DFT results

Within r²SCAN+rVV10, Bi3Sr6O (221) (space group Cmc2_1) is found to have an E_surf of 0.48 J m-2.
Within r²SCAN, the (11-3) surface of La2CoIrO6 (space group P21/c) (ending in O over 3 O) is found to have an E_surf of 1.31 J m-2.
Ga2ZnGeP4 (105) (space group I-42m) was studied in r²SCAN (remark: may be polar), where its E_surf equals 0.98 J m-2.
Within HSE, PtY2 (001) (space group Pnma) (8.7-Å-thick slab) (remark: doubtful: it includes the strain energy of another functional's geometry) is found to have an E_surf of 1.01 J m-2.
GdSi (001) (space group Pnma) (top layer GdSi, then GdSi) was studied in r²SCAN, where its E_surf equals 1.29 J m-2.
Pt3U (0001) (space group P6_3/mmc) (7.4-Å-thick slab) was studied in DFT-LDA (remark: doubtful: it includes the strain energy of another functional's geometry), where its E_surf equals 1.64 J m-2.
The (011) surface of Sc3Mg4Al (space group Immm) (ending in half a plane of Sc over Mg, Mg, Sc and Al) was studied in r²SCAN, where its E_surf equals 1.14 J m-2.
Within r²SCAN, Hg2Rb3 (013) (space group Immm) (remark: perhaps lowered by a distortion) is found to have an E_surf of 0.14 J m-2.
Within r²SCAN, stannite CdCu2SiTe4 (001) is found to have an E_surf of 0.31 J m-2.
IrCo (100) (space group Pmma) was studied in r²SCAN, where its E_surf equals 2.32 J m-2.
Within r²SCAN+rVV10, Pb2Pd3Sb (11-22) (space group P6_3/mmc) (remark: perhaps lowered by a distortion) is found to have an E_surf of 1.05 J m-2.
Sc6PAs5 (010) (space group C2/m) (17.1-Å-thick slab) was studied in PET-OMat-S (machine-learned potential), where its E_surf equals 1.28 J m-2.